Calculated properties

1. Ga3GeSr2 (space group Fmmm, orthorhombic), (111) slab: DFT (r2SCAN) molecular CH4 adsorption energy (DFT, r2SCAN) -0.16 eV
2. CuInS2 (space group I-42d): DFT (r2SCAN) (remark: a coarse k-mesh leaves it low) electronic permittivity εel 8.3; vs experimental value: electronic permittivity 6.3 (chalcopyrite, from refractive index squared)
3. Li3O8RhSc3 (space group R-3m, rhombohedral): DFT (r2SCAN) magnetization M 0.00 μB per atom
4. tetragonal NbO2(101) on top of tetragonal Ba2OTe(001): r2SCAN+rVV10 interface separation energy 0.70 J/m², closest atomic contact across the interface 2.57 angstrom, interface dipole 1.16 eV
5. CsRbSiSe2S (space group C2/m): r2SCAN+rVV10 Vzz(Cs) 4.86 ×10²¹ V/m², EFG asymmetry parameter η at the Cs site 0.85, absolute value of the nuclear quadrupole coupling constant of cesium 0.403 MHz, highest ν_NQR(Cs) 0.080 MHz, Vzz(Rb) 3.04 ×10²¹ V/m², EFG asymmetry parameter η at the Rb site 0.02
6. m-hafnia, Hf-site Mg complexed with Hf-site Ta (Mg_Hf–Ta_Hf): PBE0 transition level ε(-1/-2) measured from the VBM 5.43 eV, transition level ε(-2/-3) measured from the VBM 6.03 eV
7. Gd3O6Y (space group R-3, rhombohedral): hybrid DFT (HSE06) cutoff MFP giving half of the total lattice thermal conductivity at 300 K by the BTE with the HSE06 hybrid functional 105.5 nm, fraction of the scattering of heat-carrying phonons arising from four-phonon (4ph) processes in an HSE06 Boltzmann transport calculation at 300 K 2.6 %
8. CdCu2SeSnTe3 (space group Cm, monoclinic), (021) slab: r2SCAN+rVV10 (remark: may be polar) surface energy 0.48 J/m²
9. ordered Zn0.75Hg0.25Te (space group R3m, rhombohedral): Stillinger-Weber (force field) cell volume per atom 29.6 Å³/atom
10. ZrCdGa2 (space group P4/mmm): hybrid DFT (HSE06) lowest zone-center optical phonon frequency (negative if imaginary) 114.6 1/cm
11. post-aragonite barium carbonate, O-site F (F_O), Wyck. 4e, frac. coords 0.25 0.55 0.63, defect's lowest-energy growth limit: r2SCAN with HSE06 band edges (remark: further charges may be stable) formation energy E_f of the defect with charge +1 for a Fermi level at the top of the valence band -0.92 eV, formation energy E_f of the defect with charge 0 for a Fermi level at the top of the valence band 2.57 eV, formation energy E_f of the defect with charge -1 for a Fermi level at the top of the valence band 6.24 eV
12. La2O4Pt (space group Cmce, orthorhombic), p-type carriers: HSE06 with spin–orbit coupling thermopower at 300 K for a doping level of 1e+18 cm⁻³ 648 μV K⁻¹, thermopower at 300 K for a doping level of 1e+19 cm⁻³ 450 μV K⁻¹, thermopower at 300 K for a doping level of 1e+20 cm⁻³ 264 μV K⁻¹, thermopower at 300 K for a doping level of 1e+21 cm⁻³ 142 μV K⁻¹
13. βII-lithium orthovanadate, T = 600 K: DFT (r2SCAN) percentage ratio of third-order to harmonic forces under classical thermal sampling 25, Wigner coherence term as a percentage of total κL 9
14. cubic zinc chloroborate boracite: DFT (r2SCAN) mass density 3.93 g cm⁻³
15. AlBCo (space group P4/nmm, tetragonal): PET-OMat-S (machine-learned potential) elastic stiffness constant C44 131.9 GPa, Voigt-Reuss-Hill Poisson ratio ν_VRH 0.235, isotropic aggregate VP 8.078 km/s, transverse sound velocity vt of the polycrystalline aggregate 4.755 km/s, Debye temperature from elastic wave velocities 720.4 K
16. Mo6NbV2W3 (space group Cmmm, orthorhombic): DFT (r2SCAN) cell volume per atom 15.5 Å³/atom